Q: What does r²SCAN+rVV10 give for CuAuSe (I4₁/a)?
A: The unit cell volume is 1776 Å³, the number of formula units Z is 16 and the volume per atom is 37.01 Å³.

Task: estimate the r²SCAN result for Nb₂VBi (P4/mmm).
Answer: unit-cell volume (4 atoms) 74.54 Å³ and volume per atom 18.63 Å³

Task: estimate the PET-OMat-S (machine-learned potential) result for InAlSe₂ (C2/c).
Answer: unit cell volume 458.9 Å³ and number of formula units Z 4

Q: What does r²SCAN give for Ni₄GaP (Pmc2₁)?
A: The cell volume is 136.6 Å³ and the number of atoms in the cell is 12.

Task: estimate the MACE-MPA-0 (machine-learned potential) result for MgIn₂SnN₄ (Pm).
Answer: cell volume (Z = 1) 122.0 Å³

Task: estimate the MACE-MPA-0 (machine-learned potential) result for half-Heusler YNiBi.
Answer: unit-cell volume (12 atoms) 275.0 Å³

Q: What does GGA-PBEsol give for ZnSiSbAs (I2₁2₁2₁)?
A: The volume of the conventional unit cell is 385.4 Å³ and the number of formula units Z is 4.

Q: What does optB88-vdW give for CsGdCdSe₃ (Cmcm)?
A: The volume of the conventional unit cell is 765.8 Å³ and the number of atoms in the cell is 24.

Q: What does HSEsol+SOC give for BaN₆ (P2₁/m)?
A: The cell volume V (Z = 2) is 220.4 Å³ and the volume per atom is 15.74 Å³.

Q: What does HISS give for Hf₃Ru₂Ga (P4/mmm)?
A: The conventional cell volume is 103.2 Å³, the number of atoms in the cell is 6 and the volume per atom is 17.20 Å³.

Task: estimate the GGA-PBEsol result for Pb₂SeTe (P-3m1).
Answer: volume of the unit cell 306.2 Å³ and number of formula units Z 2

Q: What does GGA-PBEsol give for α-cristobalite SiO₂?
A: The cell volume is 176.8 Å³ and the number of formula units Z is 4.

Q: What does r²SCAN+rVV10 give for Re₃SnAs₆ (I4/mmm)?
A: The conventional cell volume is 690.0 Å³, the number of formula units Z is 4 and the volume per atom is 17.25 Å³.

Task: estimate the r²SCAN result for Fe2GaGeN4 (I-4).
Answer: unit cell volume 181.1 Å³ and number of atoms in the cell 16

Q: What does PET-MAD-S 1.6 (machine-learned potential) give for NiAs-type PdSb?
A: The cell volume (Z = 2) is 83.25 Å³.

Task: estimate the GGA-PBEsol result for CoNi₂Zn (P4/mmm).
Answer: cell volume 43.76 Å³ and number of atoms in the cell 4